DFT results

Valence-band holes in AsMg$_3$N (space group #127) was studied in r2SCAN + SOC, where its highest power factor over relaxation time (with a coefficient of at least 100 microvolt per K, 300 K) equals 4.9 ×10¹⁰ W/(m K² s) and its highest power factor over relaxation time (with a coefficient of at least 100 microvolt per K, 600 K) equals 19 ×10¹⁰ W/(m K² s).

Within r²SCAN, Cr$_2$Na$_3$S$_6$U (space group #12) is found to have a magnetic moment of 0.8 μB/atom.